DFT results

BeB₇ in Ima2, orthorhombic was studied in r²SCAN, where its magnetic moment equals 0.00 μB per formula unit.
Within r²SCAN, Cu₂CdGeTe₂Se₂ in C2, monoclinic is found to have a total magnetic moment of 0.00 μB/formula unit.
Within r²SCAN, TbZnSn in P6₃/mmc, hexagonal (remark: 4f moments left out) is found to have a magnetic moment per formula unit of 0.00 μB.
Within PBE+U, MgNi4O5 in P4/mmm (remark: another spin order may be lower) is found to have a magnetic moment of 2.0 μB per formula unit.
Within r²SCAN, VNiC in P4₂/mmc, tetragonal is found to have a magnetic moment of 0.00 μB/formula unit.
Within PBEsol, C₁₂H₁₆Cl₂CuN₄O₂ in P1̄, triclinic (remark: other calculations of this phase find no net moment) is found to have a net moment of 1.00 μB/formula unit.
FeInAl₂ in I4/mmm, tetragonal was studied in LDA, where its magnetic moment equals 0.03 μB/formula unit.
Cs₂Zr₁₁Al₃Sb₂ in I4/mmm, tetragonal was studied in r²SCAN, where its total magnetic moment per formula unit equals 0.00 μB.
Within LDA, Mn6AlGaN2 in Fm-3m (remark: another spin order may be lower) is found to have a total spin moment of 7.02 μB per formula unit.
Within r²SCAN, Ba₃Os₄O₁₂ in Im3̄m, cubic is found to have a total magnetic moment per formula unit of 0.00 μ_B.
CoNiSi in P6₃/mmc, hexagonal was studied in revPBE, where its total spin moment per formula unit equals 0.35 μB.
CoSbAs in Fdd2, orthorhombic was studied in PBE, where its net magnetic moment equals 0.00 μB/formula unit.
Within PBE+U, CdCo₂B₂O₇ in R3c, rhombohedral (remark: another spin order may be lower) is found to have a total magnetic moment of 2.00 μB per formula unit.
Within r²SCAN, Mg₂Rh₃Sn in Cmmm, orthorhombic is found to have a total spin moment of 0.00 μB per formula unit.
Within r²SCAN, Li₄SrAl in Cmcm, orthorhombic is found to have a total spin moment of 0.00 μB per formula unit.
Within r²SCAN, KLiCrO4 in P63 is found to have a total magnetic moment per formula unit of 0.00 μB.
Within vdW-DF3-opt2, rock-salt europium(II) sulfide is found to have a total spin moment per formula unit of 6.9 μB.
GdPd₁₅SbSe₃₁ in P1, triclinic was studied in r²SCAN+rVV10 (remark: the magnetic order is undecided), where its net magnetic moment equals 7.00 μB per formula unit.
MnIrSn in F4̄3m, cubic was studied in r²SCAN+rVV10 (remark: other calculations of this phase find no net moment), where its total spin moment equals 3.91 μB per formula unit.
LiTl₂GaF₆ in R3̄m, rhombohedral was studied in r²SCAN, where its total spin moment equals 0.00 μB per formula unit.
Fe₂IrCo₂NiGa₂ in P4̄m2, tetragonal was studied in vdW-DF-cx, where its total spin moment per formula unit equals 8.40 μB.
Within r²SCAN, TlO in R-3m is found to have a total magnetic moment of 0.00 μB per formula unit.
Within r²SCAN+rVV10, Rb₂CuGaP₂ in Pmmn, orthorhombic is found to have a magnetic moment of 0.00 μB per formula unit.
Cs₃In(O₂)₃ in R32, rhombohedral was studied in r²SCAN, where its total spin moment per formula unit equals 0.00 μB.